Simulation summary

Formula  Symmetry  Theory  Remark  Result
Bi6 Cu3 I1 S10  Pnma  r2SCAN+D3  -  cell volume V 1886 Å³; number of formula units Z 4
Ag1 Ni1 Ti4  P4/mmm  DFT-r2SCAN  -  volume of the unit cell 94.73 Å³; number of atoms in the cell 6; volume per atom 15.79 Å³
InGa5Al2Te8  P3m1  DFT (LDA)  -  cell volume 473.1 Å³; number of formula units Z 1
As2 Hf2 Mn1  Cm  DFT-r2SCAN  doubtful  unit cell volume 363.0 Å³; number of formula units Z 4